DFT results

r2SCAN gives SnGa2Rh5Ca2 in P4/mbm, no. 127 an interband ε2 (3 eV) of 9.4 and an interband ε2 (5 eV) of 8.3.